PET-MAD-S 1.6 (machine-learned potential) predicts that wurtzite aluminum arsenide (space group P6_3mc, hexagonal) has an energy relative to zinc blende of 8.41 meV per atom.